{"compound": "Tl2HgTeSe", "space_group": "P2_1/m", "method": "r2SCAN+rVV10", "volume [Å3/atom]": 31.1}
{"compound": "YSc2Mg9", "space_group": "R-3m", "method": "r2SCAN", "elastic shear modulus [GPa]": 29.2, "Young's modulus (Y) [GPa]": 72.0, "Poisson coefficient": 0.23, "crystal density [g cm⁻³]": 2.28, "bulk modulus of elasticity [GPa]": 44.7, "universal anisotropy index A^U": 0.05}
{"compound": "KNaOsO4", "space_group": "I-4", "method": "PBEsol", "min. optical phonon freq. at Γ (imag. as negative) [cm-1]": 98.76, "ε∞ (isotropic average)": 2.676, "n∞ (orientational average)": 1.636}
{"compound": "La5Ge3F", "space_group": "I4/mcm", "method": "r2SCAN", "density of states at the Fermi level [per eV per atom]": 0.72}